Simulation summary

trigonal Cl6 Cs1 Ta1 Tl1 in P3m1 / MS2 / unit-cell volume (9 atoms): 265.8 Å³
tetragonal Au3 Bi1 S4 in I-42m / HISS / volume of the unit cell (16 atoms): 383.6 Å³
HoNi6Pt24Pb in Pm / r2SCAN / unit cell volume (Z = 1): 483.2 Å³
diamond cubic Si in Fd-3m / LDA / unit cell volume (8 atoms): 158.0 Å³
cubic Mg1 Pt1 Rh1 Sc1 in F-43m / optPBE-vdW / unit-cell volume (16 atoms): 263.3 Å³
ScFeRh14 in P4/mmm / r2SCAN / conventional cell volume (Z = 1): 223.0 Å³
fluorite-type PtGa₂ / PBE / volume of the conventional unit cell (Z = 4): 218.9 Å³
monoclinic NiP₂ in C2/c / HSE06+D3 (remark: D3 may have made this false) / cell volume V: 166.4 Å³ / number of formula units Z: 4 / volume per atom: 13.87 Å³
RbBaCO3F in P-6m2 / vdW-DF3-opt2 / cell volume V (7 atoms): 132.7 Å³
Ba4SrCaO6 in C2/m / SCAN+rVV10 / unit cell volume (Z = 2): 457.3 Å³ / volume per atom: 19.05 Å³
tetragonal ordered Cd₀.₄Zn₀.₆Se in I-4m2 / r2SCAN / cell volume V (20 atoms): 500.8 Å³ / volume per atom: 25.04 Å³
monoclinic Ba1 Cs1 Rb1 S4 Th1 in P2/m / mBEEF / conventional cell volume (Z = 1): 268.2 Å³ / volume per atom: 33.53 Å³
B2 NiSi in Pm-3m / PBE / unit-cell volume (Z = 1): 22.82 Å³
rhombohedral Br2 Eu2 Te1 in R-3m / r²SCAN+rVV10 / unit cell volume (hexagonal axes, Z = 3): 526.8 Å³
orthorhombic Al1 As4 B2 Ga1 in Pmm2 / PBEsol / unit cell volume: 146.4 Å³ / number of formula units Z: 1
trigonal S1 Se1 Te1 Zn3 in P3m1 / Stillinger-Weber (force field) / volume of the conventional unit cell (Z = 1): 143.4 Å³ / volume per atom: 23.90 Å³
rhombohedral C1 N1 Y2 in R-3m / PET-OMat-S (machine-learned potential) / volume of the unit cell (hexagonal axes): 187.3 Å³ / number of atoms in the cell: 12 / volume per atom: 15.61 Å³
tetragonal B1 Ge1 Ni4 in P4/mmm / PET-OMat-S (machine-learned potential) / cell volume: 68.81 Å³ / number of formula units Z: 1
tetragonal Ba1 Ca1 Cu1 in P4/nmm / PBEsol / volume of the unit cell (6 atoms): 189.6 Å³
monoclinic H3 N1 Rb2 Sn2 in P2₁/c / r²SCAN+rVV10 / volume of the conventional unit cell: 1545 Å³ / number of formula units Z: 8 / volume per atom: 24.14 Å³
orthorhombic La1 Lu1 S3 in Pnma / r2SCAN / cell volume V (20 atoms): 488.8 Å³ / volume per atom: 24.44 Å³
monoclinic B2 O6 Te1 in P2₁/c / r2SCAN / unit-cell volume: 196.4 Å³ / number of formula units Z: 2
Ga2NP in P-6m2 / rev-vdW-DF2 / unit cell volume: 71.75 Å³ / number of atoms in the cell: 4
MgSnP2O8 in C2/m / r2SCAN / cell volume (24 atoms): 272.0 Å³
HfTi7N4 in Imm2 / r2SCAN / volume of the conventional unit cell: 304.3 Å³ / number of atoms in the cell: 24
rhombohedral Bi1 O12 Y6 in R-3 / r²SCAN+SOC / unit cell volume (hexagonal axes): 794.5 Å³ / number of atoms in the cell: 57
tetragonal Cs3 F5 Pt1 in P4/mbm / PBE / volume of the unit cell: 441.8 Å³ / number of atoms in the cell: 18
tetragonal Cl5 Cs2 F1 Ru1 in I4mm / r²SCAN+rVV10 / unit cell volume: 506.3 Å³ / number of formula units Z: 2 / volume per atom: 28.13 Å³
trigonal Al6 Co1 Ni1 Pt2 in P3m1 / r2SCAN / volume of the conventional unit cell: 147.5 Å³ / number of formula units Z: 1 / volume per atom: 14.75 Å³
orthorhombic Hf1 Lu2 O5 in Cmcm / PBE0 / conventional cell volume (Z = 4): 477.4 Å³
rhombohedral Sb in R-3m / PET-OMat-S (machine-learned potential) / volume of the unit cell (hexagonal axes, 6 atoms): 192.2 Å³ / volume per atom: 32.04 Å³
monoclinic La5 O12 Pb1 Si1 in C2 / r2SCAN / unit cell volume: 586.0 Å³ / number of formula units Z: 2